Task: estimate the PBEsol+D3 result for Bi2CdK4 (R-3m).
Answer: unit cell volume (hexagonal axes, 21 atoms) 926.7 Å³ and volume per atom 44.13 Å³

Q: What does r2SCAN+D3(BJ)+SOC give for LaRb2SbTe3S (Pm)?
A: The conventional cell volume is 294.4 Å³ and the number of atoms in the cell is 8.